DFT results

| Compound | Symmetry | Functional | Result |
|---|---|---|---|
| monoclinic NiPd₃Ga | No. 12 | DFT-r2SCAN | energy above the hull (EAH) 85 meV atom⁻¹; cohesive energy per atom 4.28 eV atom⁻¹; D(E_F) 0.55 per eV per atom; bare Sommerfeld coefficient 6.50 mJ/(mol K²); ρ 10.69 g/cc |
| orthorhombic La₃NiSn₇ | No. 38 | DFT-r2SCAN | energy above the hull (EAH) 9 meV atom⁻¹; cohesive energy per atom 4.23 eV atom⁻¹; D(E_F) 0.41 per eV per atom; bare Sommerfeld coefficient 10.7 mJ/(mol K²); ρ 7.36 g/cc; ΔE_f with SOC -0.657 eV atom⁻¹ |
| tetragonal Ti₈ON₄ | No. 115 | DFT-r2SCAN | vibrational entropy at 50 K 8 J/(mol K); vibrational entropy at 100 K 44 J/(mol K); vibrational entropy at 200 K 143 J/(mol K); vibrational entropy at 298 K 233 J/(mol K); vibrational entropy at 600 K 428 J/(mol K); vibrational entropy at 1000 K 586 J/(mol K) |
| orthorhombic TaNb₃Mo₈ | No. 71 | DFT-r2SCAN | energy above the hull (EAH) 0.0 meV atom⁻¹; cohesive energy per atom 6.16 eV atom⁻¹; D(E_F) 0.43 per eV per atom; bare Sommerfeld coefficient 12.2 mJ/(mol K²); ρ 10.39 g/cc; ΔE_f with SOC -0.132 eV atom⁻¹ |
| tetragonal Fe₂CuAl₃ | No. 123 | PBEsol+DMFT | electronic specific heat coefficient 17.484 mJ/(mol K²) |
| cubic TiFeCoGa | No. 216 | PBEsol+DMFT | electronic specific heat coefficient 1.608 mJ/(mol K²) |
| cubic TaPd₇ | No. 225 | PBEsol+DMFT | electronic specific heat coefficient 9.448 mJ/(mol K²) |
| tetragonal Mn₂Pt₉Sn | No. 123 | DFT-r2SCAN | energy above the hull (EAH) 10 meV atom⁻¹; cohesive energy per atom 5.53 eV atom⁻¹; D(E_F) 0.70 per eV per atom; bare Sommerfeld coefficient 19.7 mJ/(mol K²); ρ 17.81 g/cc; ΔE_f with SOC -0.436 eV atom⁻¹ |
| hexagonal HfCuIn | No. 186 | DFT-r2SCAN | energy above the hull (EAH) 34 meV atom⁻¹; cohesive energy per atom 4.44 eV atom⁻¹; D(E_F) 0.21 per eV per atom; bare Sommerfeld coefficient 1.53 mJ/(mol K²); ρ 10.64 g/cc; ΔE_f with SOC -0.225 eV atom⁻¹ |
| monoclinic Cu₂CdGeSe₃S | No. 8 | DFT-r2SCAN | C_V at 50 K 71.2 J/(mol K); C_V at 100 K 132.0 J/(mol K); C_V at 200 K 176.0 J/(mol K); C_V at 298 K 188.0 J/(mol K); C_V at 600 K 196.8 J/(mol K); C_V at 1000 K 198.4 J/(mol K) |
| Y2Cr2CSi2 | C2/m | PBEsol+DMFT | electronic specific heat coefficient 8.960 mJ/(mol K²) |
| tetragonal Nb₃Au₂ | No. 139 | DFT-r2SCAN | vibrational entropy at 50 K 21.0 J/(mol K); vibrational entropy at 100 K 67.0 J/(mol K); vibrational entropy at 200 K 138.0 J/(mol K); vibrational entropy at 298 K 184.5 J/(mol K); vibrational entropy at 600 K 270.0 J/(mol K); vibrational entropy at 1000 K 333.0 J/(mol K) |